First-principles data

Cd2As3I (space group C2/c); r2SCAN+rVV10; calculated energy band gap: 1.11 eV
Ba3Hg2Cd6Zn4 (space group I4/mmm); DFT (PBEsol); calculated energy band gap: 0.00 eV
KN3 (space group #123); hybrid DFT (HSE06); calculated energy band gap: 4.87 eV
CaNi2Ge (space group #194); DFT (r2SCAN); calculated energy band gap: 0.00 eV
AlBO3 (space group #15); r2SCAN0; calculated energy band gap: 10.23 eV
ordered Rb0.5K0.5IBr2 (space group #10); hybrid DFT (HSE06); calculated energy band gap: 2.67 eV
LiBa2TiN3 (space group P4/nmm); DFT (r2SCAN); calculated energy band gap: 0.00 eV
Hf2N2S (space group #164), at 3 GPa; DFT (LDA); calculated energy band gap: 0.75 eV
IrOsSbTe3 (space group P21); hybrid DFT (HSE06); calculated energy band gap: 0.64 eV
K2PdH4 (space group #139); DD-r2SCANH with spin-orbit coupling; calculated energy band gap: 5.67 eV
Mo3CrN4 (space group #187), -0.8% biaxial strain in the (0001) plane; r2SCAN+SOC; calculated energy band gap: 0.00 eV
LiCoTe2 (space group #166); DFT (PBEsol); calculated energy band gap: 0.00 eV
fcc Pb; DFT (LDA); calculated energy band gap: 0.00 eV; vs experiment: band gap 0 eV (a metal, no gap)
SbGaNAs (space group Pmm2); PW91; calculated energy band gap: 0.00 eV
rock-salt CaS (space group #225); HSE06@PBE; calculated energy band gap: 3.50 eV; vs experiment: band gap 4.43 eV (NaCl type, single crystal, 2 K, indirect, X conduction band to Γ valence band)
InGa2AlP4 (space group P-42m); DFT (LDA); calculated energy band gap: 1.35 eV